Q: What does AMSET without the carriers' screening of phonons (r²SCAN's bands fitted to HSE06's, with spin-orbit coupling) give for chalcopyrite MgGeAs$_{2}$?
A: The share of polar phonons in the pure crystal's scattering of holes at 300 K is 95 %, the ratio of the best axis's peak power factor with holes at 300 K by AMSET to the worst axis's at that doping is 1.6, the peak power factor with holes at 300 K by AMSET along the best axis is 11.6 μW/(cm K²), the conductivity with 10¹⁹ holes per cm³ at 300 K by AMSET is 210 S/cm and the mobility with 10¹⁹ holes per cm³ at 300 K by AMSET is 131 cm²/(V s).